Simulation summary

## CaBiBO4 in #12
MACE-MPA-0+D3(BJ) (machine-learned potential) results
volume of the conventional unit cell (28 atoms): 369.5 Å³
volume per atom: 13.20 Å³

## TiRu2Zn2 in I4/mmm
r²SCAN results
unit cell volume: 138.8 Å³
number of formula units Z: 2
volume per atom: 13.88 Å³

## TiIrO4 in #109
r²SCAN results
unit cell volume: 254.3 Å³
number of atoms in the cell: 24
volume per atom: 10.60 Å³

## TaNb3N4 in #12
GGA-PBE results
cell volume V: 173.0 Å³
number of formula units Z: 2

## Sr2YCu4O8 in #65
r²SCAN results
unit cell volume: 379.5 Å³
number of atoms in the cell: 30

## NbWTi2O8 in #71
r²SCAN results
unit cell volume: 263.9 Å³
number of atoms in the cell: 24

## MoCo2B2 in #139
WC results
volume of the unit cell: 91.91 Å³
number of formula units Z: 2
volume per atom: 9.191 Å³

## Mn2TeI8 in C2/m
r²SCAN+U+rVV10 results
cell volume V (Z = 2): 890.6 Å³
volume per atom: 40.48 Å³

## CaOF in #12
r²SCAN results
conventional cell volume: 157.9 Å³
number of formula units Z: 4
volume per atom: 13.16 Å³

## BaFe2O3(OH)2·9H2O in P-1
r²SCAN+U+rVV10 results
unit-cell volume: 646.0 Å³
number of formula units Z: 2

## K3Nb3O6(BO3)2 in #189
r²SCAN results
volume of the conventional unit cell (Z = 1): 263.0 Å³

## YPdP in F-43m
r²SCANh results
conventional cell volume (12 atoms): 241.3 Å³
volume per atom: 20.11 Å³

## MoCr2C in #63
r²SCAN results
volume of the conventional unit cell (16 atoms): 167.4 Å³

## RbI2 in #139
r²SCAN+D3(BJ)-ATM+SOC results
cell volume (Z = 4): 580.1 Å³

## AuTe2I in #51
r²SCAN+rVV10 results
unit cell volume (Z = 2): 247.8 Å³
volume per atom: 30.98 Å³

## KYSn2O6 in Amm2
LDA results
cell volume V (20 atoms): 253.6 Å³

## AuSbO4 in I-4
GGA-PBEsol results
volume of the conventional unit cell (Z = 2): 182.4 Å³

## La4BiAs2Te in #10
PET-OMat-S (machine-learned potential) results
unit cell volume (8 atoms): 259.4 Å³

## alpha-Mg3Sb2
r²SCANh results
volume of the unit cell (5 atoms): 130.3 Å³
volume per atom: 26.07 Å³

## BaSrHf2O6 in R3
r²SCAN results
cell volume V (hexagonal axes): 462.8 Å³
number of atoms in the cell: 30

## Ga2InN3 in Immm
SevenNet-0+D3(BJ) (machine-learned potential) results
volume of the conventional unit cell (Z = 2): 129.5 Å³
volume per atom: 10.79 Å³

## BaScMg2In2 in #164
r²SCAN-L results
cell volume (6 atoms): 171.9 Å³

## chalcopyrite AgInS2 in #122
SOGGA results
cell volume V: 376.8 Å³
number of formula units Z: 4

## FeNi7 in #225
r²SCAN results
volume of the conventional unit cell (32 atoms): 341.9 Å³

## NiZnSi6N6 in #225
GGA-PBEsol results
volume of the unit cell: 1590 Å³
number of formula units Z: 4

## CrS in R3m
r²SCAN results
volume of the conventional unit cell (hexagonal axes): 304.2 Å³
number of atoms in the cell: 18

## LiAl(SeO4)2 in #5
r²SCAN results
unit cell volume: 351.6 Å³
number of atoms in the cell: 24

## CoPt3Ni2Cu6 in #25
GGA-PBEsol results
unit cell volume (12 atoms): 146.3 Å³
volume per atom: 12.19 Å³

## Sc5AsP4 in I4/m
r²SCAN results
unit cell volume: 382.8 Å³
number of atoms in the cell: 20

## Nb8Si in #100
r²SCAN results
volume of the unit cell (Z = 8): 1267 Å³

## ZnInAlTe4 in I-4
r²SCAN results
unit cell volume: 460.3 Å³
number of atoms in the cell: 14

## SnGe3Si2N8 in #6
GGA-PBEsol results
cell volume: 172.2 Å³
number of formula units Z: 1